Rb4Au6Se3S2 (P31m, No. 157)
functional: r²SCAN+rVV10
E_hull: 7 meV atom⁻¹
cohesive energy Ec: 3.38 eV atom⁻¹
theoretical density: 6.80 g cm⁻³
formation energy per atom including spin-orbit coupling: -0.667 eV atom⁻¹

TiF3 (Cmmm, No. 65)
functional: r²SCAN+U
E_hull: 19 meV atom⁻¹
theoretical density: 2.83 g cm⁻³
observed: TiF3 (hexagonal, R-3c): density 2.98 g/cm³ (298 K)

UIrS4 (P2/m, No. 10)
functional: r²SCAN+rVV10
E_hull: 72 meV atom⁻¹
cohesive energy Ec: 5.41 eV atom⁻¹
theoretical density: 7.21 g cm⁻³
formation energy per atom including spin-orbit coupling: -1.108 eV atom⁻¹

LiBaGaO3 (Cmcm, No. 63)
functional: DFT-r2SCAN
E_hull: 32 meV atom⁻¹
cohesive energy Ec: 4.91 eV atom⁻¹
theoretical density: 5.75 g cm⁻³

Na3CrPu2Se6 (C2/m, No. 12)
functional: DFT-r2SCAN
E_hull: 44 meV atom⁻¹
cohesive energy Ec: 3.89 eV atom⁻¹
theoretical density: 5.99 g cm⁻³
formation energy per atom including spin-orbit coupling: -1.510 eV atom⁻¹

C12H9ClN4Pt (C2/c, No. 15)
functional: r²SCAN+rVV10
E_hull: 281 meV atom⁻¹
cohesive energy Ec: 5.16 eV atom⁻¹
theoretical density: 2.56 g cm⁻³
formation energy per atom including spin-orbit coupling: 0.028 eV atom⁻¹

huntite-type YGa3(BO3)4
functional: DFT-r2SCAN
E_hull: 5 meV atom⁻¹
cohesive energy Ec: 6.17 eV atom⁻¹
theoretical density: 4.62 g cm⁻³

Sn6TaOF15 (Cc)
functional: DFT-r2SCAN
E_hull: 0.0 meV atom⁻¹
cohesive energy Ec: 4.52 eV atom⁻¹
theoretical density: 4.83 g cm⁻³
formation energy per atom including spin-orbit coupling: -2.620 eV atom⁻¹

FrAsO2 (Pbcm, No. 57)
functional: DFT-r2SCAN
E_hull: 7 meV atom⁻¹
theoretical density: 5.62 g cm⁻³
formation energy per atom including spin-orbit coupling: -1.565 eV atom⁻¹

CsCaDyBr6 (P-31c)
functional: r²SCAN+rVV10
remark: 4f levels left out
E_hull: 31 meV atom⁻¹
theoretical density: 3.74 g cm⁻³

ErBiO4 (C2/c)
functional: DFT-r2SCAN
remark: 4f levels left out
E_hull: 0.0 meV atom⁻¹
theoretical density: 9.46 g cm⁻³
formation energy per atom including spin-orbit coupling: -2.172 eV atom⁻¹

K2PuBr2Cl4 (C2/m, No. 12)
functional: r²SCAN+rVV10
E_hull: 9 meV atom⁻¹
cohesive energy Ec: 3.63 eV atom⁻¹
theoretical density: 3.73 g cm⁻³
formation energy per atom including spin-orbit coupling: -2.118 eV atom⁻¹

K3NaIn2Br6 (C2/m, No. 12)
functional: r²SCAN+rVV10
E_hull: 42 meV atom⁻¹
cohesive energy Ec: 3.00 eV atom⁻¹
theoretical density: 3.49 g cm⁻³

KTl2USe4 (P2/m, No. 10)
functional: r²SCAN+rVV10
E_hull: 45 meV atom⁻¹
cohesive energy Ec: 3.85 eV atom⁻¹
theoretical density: 6.79 g cm⁻³
formation energy per atom including spin-orbit coupling: -1.020 eV atom⁻¹

AgRhS2 (P6_3/mmc, No. 194)
functional: DFT-r2SCAN
E_hull: 0.0 meV atom⁻¹
cohesive energy Ec: 4.02 eV atom⁻¹
theoretical density: 5.91 g cm⁻³

K6HBr5 (C2/m)
functional: r²SCAN+rVV10
E_hull: 18 meV atom⁻¹
cohesive energy Ec: 2.96 eV atom⁻¹
theoretical density: 2.64 g cm⁻³

PdAm(IO3)4 (P1, No. 1)
functional: DFT-r2SCAN
remark: One compound that might be among its lowest competing phases, AmI3O9 (space group P2_1/c, with 52 atoms in its primitive cell), went uncalculated, so the energy above the hull may be too low
E_hull: 73 meV atom⁻¹

Fr3RhCl6 (C2/m)
functional: r²SCAN+rVV10
E_hull: 36 meV atom⁻¹
theoretical density: 4.79 g cm⁻³
formation energy per atom including spin-orbit coupling: -1.756 eV atom⁻¹

CrFeRuSi (F-43m, No. 216)
functional: DFT-r2SCAN
E_hull: 99 meV atom⁻¹
cohesive energy Ec: 5.04 eV atom⁻¹
theoretical density: 8.33 g cm⁻³

Ba3Nb6Si4O26 (P-62m)
functional: DFT-r2SCAN
E_hull: 0.0 meV atom⁻¹
cohesive energy Ec: 6.62 eV atom⁻¹
theoretical density: 4.55 g cm⁻³

AgIn2Po3I (Cm, No. 8)
functional: r²SCAN+rVV10
E_hull: 41 meV atom⁻¹
cohesive energy Ec: 2.72 eV atom⁻¹
theoretical density: 6.77 g cm⁻³
formation energy per atom including spin-orbit coupling: -0.199 eV atom⁻¹

FrNa2NbSe4 (I-42m, No. 121)
functional: r²SCAN+rVV10
E_hull: 34 meV atom⁻¹
theoretical density: 4.25 g cm⁻³
formation energy per atom including spin-orbit coupling: -1.186 eV atom⁻¹

K3TaF8 (P6_3mc, No. 186)
functional: DFT-r2SCAN
E_hull: 0.0 meV atom⁻¹
cohesive energy Ec: 4.85 eV atom⁻¹
theoretical density: 4.09 g cm⁻³
formation energy per atom including spin-orbit coupling: -3.391 eV atom⁻¹

UO2(HSO4)2 (P2_1/c, No. 14)
functional: DFT-r2SCAN
E_hull: 0.0 meV atom⁻¹
cohesive energy Ec: 4.79 eV atom⁻¹
theoretical density: 3.78 g cm⁻³
formation energy per atom including spin-orbit coupling: -1.825 eV atom⁻¹